First-principles data

Q: What does r2SCAN+U give for SrBe₂MnF₈ in C2/m?
A: The formation energy per atom is -3.6 eV per atom.